Calculated properties

When hexagonal Gd2O3 is calculated with MACE-MPA-0 (machine-learned potential), the volume of the unit cell is 72.16 Å³ and the number of formula units Z is 1.